Simulation summary

[r²SCAN] amorphous Ti38Zr30Nb19Si13 oxide (remark: a learned potential made the glass): εs = 21.6
[r²SCAN] In2O3-Ga2O3 glass (molar ratio 67:33) (remark: a learned potential made the glass): εs = 14.874
[r²SCAN] Si58H42 glass (ρ = 1.818 g/cm³) (remark: a learned potential made the glass): εs = 9.430
[r²SCAN] ZrO2–Ga2O3 glass (90.7 mol% ZrO2, 9.3 mol% Ga2O3) (remark: a learned potential made the glass): εs = 22.311
[r²SCAN] amorphous Al38Hf30La19Mg13 oxide (remark: a learned potential made the glass): εs = 15.3
[r²SCAN] amorphous Si36In9As6Se49 (remark: a learned potential made the glass): εs = 11.2
[r²SCAN] La2O3–MgO glass (80.2 mol% La2O3, 19.8 mol% MgO) (remark: a learned potential made the glass): εs = 26.205
[r²SCAN] (Ta2O5)0.71(Nb2O5)0.21(La2O3)0.08 glass (remark: a learned potential made the glass): εs = 22.157